Calculations on melt-quenched amorphous Zr0.78Si0.22 with r2SCAN (remark: a learned potential made the glass) yield a KG electrical resistivity at room temperature of 179 μΩ·cm.